Calculated properties

Task: estimate the r2SCAN+rVV10 result for a Co_{Pd} center in hexagonal PdAu₃ (P6₃/mmc, No. 194) (1/6 substitution).
Answer: density of states within about 0.4 eV of the Fermi level 0.336 states/eV per atom, spin polarisation near the Fermi level -8.48 %, net spin moment of the cell 2.14 μB and largest spin moment on one atom 2.085 μB

Q: What does OFR2 give for orthorhombic CaVO3 (Pnma)?
A: The density of states within about 0.4 eV of the Fermi level is 0.402 states/eV per atom.

Task: estimate the WC result for tetragonal Ti₂Ir₂CoCuAl₂ (P-4m2, No. 115) (magnetic ordering: UUD).
Answer: density of states within about 0.4 eV of the Fermi level 0.574 states/eV per atom, spin polarisation near the Fermi level 6.34 %, largest spin moment on one atom 1.004 μB and energy relative to the parallel start 20.16 meV per Co atom

Task: estimate the mBEEF result for trigonal FePtF₆ (P-31c, No. 163) (FM spin arrangement).
Answer: density of states within about 0.4 eV of the Fermi level 0.351 states/eV per atom, spin polarisation near the Fermi level -98.26 % and largest spin moment on one atom 4.047 μB

Q: What does PBEsol give for a neutral Cr-on-In antisite (6-fold site) in CrIn2Se4 (Imma) (28-atom cell)?
A: The density of states within about 0.4 eV of the Fermi level is 0.332 states/eV per atom, the spin polarisation near the Fermi level is 0.22 %, the net spin moment of the cell is 15.89 μB and the largest spin moment on one atom is 3.040 μB.

Q: What does MS2 give for orthorhombic Ba₃Ag₃Cd₂GaGe₆ (F222, No. 22)?
A: The density of states within about 0.4 eV of the Fermi level is 0.280 states/eV per atom.

Task: estimate the PBEsol result for monoclinic Mn₈C₃N (C2/m, No. 12).
Answer: density of states within about 0.4 eV of the Fermi level 1.061 states/eV per atom, spin polarisation near the Fermi level 28.35 %, shear modulus (Hill average) 114.7 GPa, Young's modulus (Hill average) 289.4 GPa, highest zone-centre vibration of the computed cell 734.0 cm⁻¹ and largest spin moment on one atom 1.606 μB

Task: estimate the sX-LDA result for orthorhombic TaNbB₄ (Pmmm, No. 47) (1/1 superlattice).
Answer: density of states within about 0.4 eV of the Fermi level 0.289 states/eV per atom

Task: estimate the r2SCAN+D3(BJ) result for a neutral vanadium-on-tungsten antisite (next to 4 S and 2 Se) in monoclinic W₃VS₇Se (Pm, No. 6) (supercell size: 24 atoms).
Answer: density of states within about 0.4 eV of the Fermi level 0.392 states/eV per atom

Task: estimate the HSE06 result for a neutral V_{Ir} center (4-fold site) in orthorhombic Sr₂Ir₃AgGe₄ (C222, No. 21) (supercell size: 30 atoms).
Answer: density of states within about 0.4 eV of the Fermi level 0.471 states/eV per atom

Q: What does r2SCAN+SOC give for TaNb14Ir (Cmmm)?
A: The density of states within about 0.4 eV of the Fermi level is 1.135 states/eV per atom.

Q: What does HISS give for tetragonal Ga₂PN (P4/mmm, No. 123)?
A: The density of states within about 0.4 eV of the Fermi level is 0.243 states/eV per atom and the highest zone-centre vibration of the computed cell is 417.0 cm⁻¹.